Simulation summary

| Crystal | Symmetry | Case | Method | Isotropic part of the surface stress tensor (positive for tension) [N/m] |
|---|---|---|---|---|
| lanthanum ruthenium iridium phosphide La2RuIr3P4 | P-4m2, no. 115 | (112) surface plane, top layer Ir, then P | r²SCAN | 1.7 |
| nickel germanide Ni3Ge | I4/mmm, no. 139 | (112) surface plane, top layer Ni3Ge, then Ni3Ge | r²SCAN | 3.6 |